Computed values

PbSe₂O₆ (P2₁/c) | PBEsol | max. Γ phonon freq. (computed cell) 798.1 1/cm